PBEsol+DMFT gives the (11-20) facet of rhombohedral BaIrRhCu (R3m, No. 160) (6.5 Å thin film) an electronic specific heat coefficient of 9.892 mJ/(mol K²).
PBEsol gives rhombohedral PdIn (R-3m, No. 166) an average linear CTE at 300 K of 17.40 ×10⁻⁶ K⁻¹, a Grüneisen γ(300 K) of 3.007, a heat capacity at constant pressure (300 K) of 51.46 J/(mol K) and a third-law entropy at 298.15 K of 89.40 J/(mol K).
r2SCAN+rVV10 gives orthorhombic CoTaSe4 (Pmn21, No. 31) a ΔE_hull of 0.0 meV/atom, an E_coh of 4.69 eV atom⁻¹, a N(EF) of 0.12 per eV per atom, a Sommerfeld parameter γ from the bare DOS at EF of 1.74 mJ/(mol K²), a theoretical density of 7.36 g/cm³ and an E_form (SOC) of -0.669 eV atom⁻¹.
r2SCAN+rVV10, harmonic gives monoclinic Ag2TeS3 (Cc, No. 9) an ω_max (r2SCAN) of 364 cm-1, a vibrational contribution to the entropy at 298 K using the r²SCAN functional of 243.0 J/(mol K), a frequency of the leading phonon instability in r²SCAN (negative, 0 if no mode is unstable) of 0 cm-1, a single-axis r.m.s. atomic displacement √⟨u²⟩ of Ag at T = 0 K (r2SCAN meta-GGA) of 0.0569 Å, a centroid of the Ag-projected phonon DOS calculated with r2SCAN of 67 cm-1 and an Ag-sublattice mean force constant at the r2SCAN level of 43 N/m.